compound & symmetry & functional & result \\
\hline
tetragonal Au$_4$MnS$_4$ & I$\bar{4}$2m & DFT (r2SCAN) & unit cell volume 383.0 Å³; number of formula units Z 2 \\
hexagonal Sc$_3$AlO & P6$_3$/mmc & r²SCAN+rVV10 & unit cell volume (30 atoms) 501.3 Å³ \\